Crystal & Method & Relative volume of formation [%] & ΔHf [eV/atom] & Energy above competing phases [eV/atom] \\
\hline
Ga-substituted PtAl (6 of 12 Al sites) & r2SCAN & -10.6 & -0.892 & 0.00036 \\